1. Zr$_{9}$O$_{10}$ (C2): r²SCAN unit cell volume (76 atoms) 950.0 Å³, volume per atom 12.50 Å³